DFT results

According to PBEsol+SOC, hexagonal Co₄PdRu₃ (P-6m2) (remark: not the ground state) has a total magnetic moment of 5.95 μB/formula unit.
According to r²SCAN, cubic GeMn₃ (Pm-3m) (remark: other calculations of this phase find no net moment) has a net magnetic moment of 9.33 μB/formula unit.
At the r²SCAN+U level, orthorhombic FeNpO₈Y₂ (Cmmm) shows a magnetic moment per formula unit of 0.00 μB.
According to r²SCAN+D4, monoclinic AsF₈Sb (P2₁/m) has a net magnetic moment of 0.00 μB/formula unit.
According to PBEsol, tetragonal BOSbV (P4/nmm) (remark: another spin order may be lower) has a M_tot per f.u. of 2.53 μB.
According to r²SCAN, TlFe2Te2 (Cmmm) has a total spin moment of 0.00 μB/formula unit.
According to r²SCANh, C14 Laves phase Fe₂Nb has a magnetic moment of 4.75 μB/formula unit.
At the r²SCAN+D4 level, orthorhombic MoRhTe₄ (Pmn2₁) (remark: the magnetic order is undecided) shows a M_tot per f.u. of 1.01 μB.
At the r²SCAN level, rhombohedral C₂LaPa (R-3m) shows a M_tot per f.u. of 0.00 μB.
At the MGGAC level, tetragonal CdNiPt₄ (P4/mmm) (remark: doubtful; another spin order may be lower) shows a net magnetic moment of 1.83 μB/formula unit.
At the r²SCAN level, ThPuS4 (P4/mmm) shows a net magnetic moment of 0.00 μB per formula unit.
According to r²SCAN, rhombohedral AsRbTe₂ (R-3m) has a total spin moment of 0.00 μB/formula unit.
At the PBEsol level, cubic TmH₂ (thulium dihydride) (Fm-3m) (remark: 4f moments left out) shows a M_tot per f.u. of 0.00 μB.
At the r²SCAN level, orthorhombic ScO(HCO₂) (Pmm2) shows a total spin moment of 0.00 μB/formula unit.
According to r²SCAN, Mg3NiGa3 (C2/m) has a total spin moment of 0.00 μB/formula unit.
At the r²SCAN+rVV10 level, La2SbTe2 (Ibam) shows a net moment of 0.00 μB/formula unit.
According to HSE06, orthorhombic CrH₂ORb (Ama2) has a magnetic moment of 0.00 μB/formula unit.
At the r²SCAN level, monoclinic Ag₂As₂O₇ (C2/c) shows a total magnetic moment of 0.00 μB/formula unit.
At the optPBE-vdW level, rhombohedral VTe₂ (vanadium ditelluride) (R3m) (remark: other calculations of this phase find no net moment) shows a total spin moment of 0.97 μB/formula unit.
At the r²SCAN+rVV10 level, monoclinic Be₅F₁₂KLi (P2₁) shows a net moment per formula unit of 0.00 μB.
According to r²SCAN, orthorhombic Ca₂PbSe₃SnTe (Pmmm) has a net moment per formula unit of 0.00 μB.
At the r²SCAN+rVV10 level, ZnGa3ON3 (P1) shows a total spin moment of 0.00 μB/formula unit.
According to HSE06, rhombohedral Ag₃NO₃Se (R3c) has a total spin moment of 0.00 μB per formula unit.
According to r²SCAN, orthorhombic BaNi₂Si₂ (Cmcm) has a net moment of 0.00 μB/formula unit.